Simulation summary

formula; symmetry; functional; electrons outside the atoms per formula unit
ScZr2Ag; Pmma; r2SCAN; 0.05